First-principles data

Q: What does r2SCAN+rVV10 give for amorphous Ta59Al18Zr18Si5 oxide (remark: a learned potential made the glass)?
A: The Cahill-Watson-Pohl minimum thermal conductivity at T = 300 K is 0.84 W/m-K, the high-temperature k$_{min}$ from the Cahill model is 0.92 W/m-K, the longitudinal wave velocity is 4.41 km/s and the shear-wave velocity V$_{S}$ is 2.39 km/s.